Calculations on hexagonal Al7C8CrNb16 [P-6m2] with GGA-PBEsol yield a unit-cell volume (Z = 1) of 458.6 Å³.

With r²SCAN+U, we obtain for brownmillerite Ca2FeMnO5 a unit-cell volume of 442.4 Å³ and a number of atoms in the cell of 36.